Simulation summary

r²SCAN+U shifted to the HSE06 gap run on MgMn8Si10O30 in P1 finished: refractive index at 589 nm (at 45° from c) = 1.76, refractive index at 589 nm (at 40° from a) = 1.78, refractive index at 589 nm (at 29° from b) = 1.85
r²SCAN run on CoNbO4 in C2/m finished: bulk modulus = 195 GPa
r²SCAN run on Cs3KZn2H8 in P-3m1 finished: electrons per atom (filled shells, Cs 5p) = 6.0, band centre from the valence band top (filled shells, Cs 5p) = -7.67 eV, electrons per atom (filled shells, K 3p) = 6.0, band centre from the valence band top (filled shells, K 3p) = -13.02 eV, electrons per atom (filled shells, Zn 3d) = 10, band centre from the valence band top (filled shells, Zn 3d) = -4.86 eV
HSE run on silicon(IV) oxide (110) surface in I-42d, O termination above Si, from the bulk band edges finished: surface electron affinity = 3.45 eV [observed: SiO2 (amorphous): surface electron affinity = 0.9 eV (300 K, approximate)]
HSE06+SOC run on Sb2Te2S in R-3m finished: undoped Seebeck coefficient (300 K) = -64 μV/K, undoped Seebeck coefficient (600 K) = -45 μV/K, undoped Seebeck coefficient (900 K) = -23 μV/K
HSE06+SOC run on Li4Pt3Si in R32, CB electrons finished: Seebeck coefficient at 300 K (doping 1e+18 per cm³) = 0 μV/K, Seebeck coefficient at 300 K (doping 1e+19 per cm³) = 0 μV/K, Seebeck coefficient at 300 K (doping 1e+20 per cm³) = 0 μV/K, Seebeck coefficient at 300 K (doping 1e+21 per cm³) = 1 μV/K
r²SCAN run on CaIrSi3 in I4mm finished: shear modulus = 47 GPa, Young's modulus = 124 GPa
r²SCAN run on SrMgAg (100) surface in P4/nmm, 11.3 Å thick film finished: work function = 3.07 eV
r²SCAN+U run on Ba5Sm8Mn4O21 in I4/m finished: electron density of states mass = 3.0 m_e, effective density of conduction states at 300 K = 1.3e+20 per cm³, distance to the next conduction band of its spin = 0.30 eV, hole mass = 20 m_e, hole density of states mass = 14 m_e, effective density of valence states at 300 K = 1.4e+21 per cm³
r²SCAN run on AgTa3O8 in P2_1/c finished: hole mass (along a) = 3.1 m_e, hole mass (along b) = 5.0 m_e
r²SCAN run on Mg6Cu2Ag in Immm finished: reflectance (450 nm) = 82 %, reflectance (550 nm) = 84 %, reflectance (633 nm) = 84 %, reflectance (650 nm) = 85 %
r²SCAN+rVV10 run on BaMg2Bi2(0001) covered by hafnium(0001) (remark: this method failed a lab check: work of separation) finished: work of separation = 1.79 J/m²
r²SCAN run on InB3P4 in R3m, pressure: 10 GPa finished: lowest optical phonon at the zone centre (negative if imaginary) = 37.82 cm⁻¹
GGA-PBEsol run on TaW4Mo in Cmm2 finished: density of states within about 0.2 eV of the Fermi level = 0.420 states/eV per atom, shear modulus (Hill average) = 136.3 GPa, Young's modulus (Hill average) = 354.4 GPa, Drude plasma energy (mean over directions) = 6.765 eV, resistivity times mean free path, ρλ (mean over directions) = 9.266 10⁻¹⁶ Ω m², Poisson's ratio (Hill average) = 0.300
r²SCAN run on Sc2Mn3Co in C2/m finished: formation energy = -0.16 eV/atom
r²SCAN+SOC run on KNaSO4 in P-3m1, free holes (remark: The holes are so heavy that they may hop rather than move in bands, which the calculation assumes) finished: Seebeck coefficient at 300 K (doping 1e+18 per cm³) = 812 μV/K, Seebeck coefficient at 300 K (doping 1e+19 per cm³) = 614 μV/K, Seebeck coefficient at 300 K (doping 1e+20 per cm³) = 415 μV/K, Seebeck coefficient at 300 K (doping 1e+21 per cm³) = 217 μV/K
r²SCAN run on NbNi4P2 (001) surface in P4_2/mnm, 8.8 Å thick film finished: work function = 4.70 eV
r²SCAN+rVV10 run on amorphous AlMgBTiOx (Al:Mg:B:Ti = 61:17:14:8) (remark: a learned potential made the glass) finished: harmonic heat capacity (100 K) = 0.243 J/(g K), harmonic heat capacity (150 K) = 0.419 J/(g K), harmonic heat capacity (200 K) = 0.572 J/(g K), harmonic heat capacity (250 K) = 0.698 J/(g K), harmonic heat capacity (300 K) = 0.798 J/(g K), harmonic heat capacity (400 K) = 0.938 J/(g K)
r²SCAN run on LuPtIn in P-62m finished: resistivity rise at 300 K = 0.34 % per K, resistivity at 77 K = 7.3 μΩ cm, resistivity of 8nm wire along best of three axes at 300 K = 25 μΩ cm, current weighted mean free path at 300 K = 5.2 nm, Drude lifetime at 300 K = 8.0 fs, electronic thermal conductivity by Wiedemann Franz at 300 K = 21 W/(m K)
r²SCAN run on Ag6ClF5 in C2/m finished: nearest neighbours (Ag–F) = 2.37 Å, nearest neighbours (Ag–Cl) = 2.65 Å
r²SCAN+rVV10 run on Cs2KLuAs2 in Ibam finished: calculated band gap = 1.56 eV
HSE run on KLa2NbO6 in P21/c (remark: without LO-TO splitting) finished: highest zone-center phonon = 737 cm-1
r²SCAN+rVV10 run on P63/mmc Ti(0001) on P6/mmm TiB2(10-11) finished: work of separation = 4.91 J/m², shortest distance across = 2.29 Å, contact potential = 0.03 eV
r²SCAN+rVV10 shifted to the HSE06 gap run on Cs2PuBr4F2 in C2/m finished: calculated onset above band gap = 0.23 eV, onset of direct absorption at 10 per μm = 4.60 eV, direct absorption at 589 nm = 0.00 per μm, efficiency of an ideal solar cell 0.5 μm thick by direct absorption = 8.1 %
r²SCAN run on BaGeB2S6 in P1 finished: mean Bader basin volume (Ba) = 26.5 Å³, mean Bader basin volume (Ge) = 12.9 Å³, mean Bader basin volume (B) = 3.9 Å³, mean Bader basin volume (S) = 25.2 Å³
r²SCAN run on Ti2PdZn in I4/mmm finished: calculated band gap = 0.00 eV
HSE run on Be2Hg4Te5Se in Cm finished: formation energy = -0.36 eV/atom
r²SCAN+rVV10 run on Sr2TeSe in R-3m, temp. 300 K finished: lattice thermal conductivity (a) = 7.7 W/(m K), lattice thermal conductivity (b) = 7.7 W/(m K), lattice thermal conductivity (c) = 8.7 W/(m K)
GGA-PBEsol run on YZrAl in P4/nmm finished: resistivity times mean free path, ρλ (in the basal plane) = 16.79 10⁻¹⁶ Ω m², resistivity times mean free path, ρλ (along c) = 19.97 10⁻¹⁶ Ω m², Poisson's ratio (Hill average) = 0.346, longitudinal speed of sound in a polycrystal = 4.657 km/s, transverse speed of sound in a polycrystal = 2.257 km/s, elastic Debye temperature = 261.7 K
r²SCAN run on zinc blende beryllium selenide, (111) biaxial strain, ε = +2.4% finished: lattice constant a = 5.235 Å, density = 4.077 g/cm³, mean distance to the nearest neighbour = 2.235 Å, shortest distance from Se to its first shell of neighbours = 2.235 Å, longest distance from Se to its first shell of neighbours = 2.277 Å, strain normal to the (111) plane = -0.904 % [observed: unstrained BeSe (sphalerite, F-43m): a = 5.139 Å (298 K), density = 4.315 g/cm³]
r²SCAN+rVV10 run on Pm-3m NiAl(110) on P63/mmc MgMoN2(0001), fit 2 finished: shortest distance across = 2.52 Å, interface dipole = 1.45 eV
DFT-LDA run on InSbO3 in R3m finished: bulk modulus = 88 GPa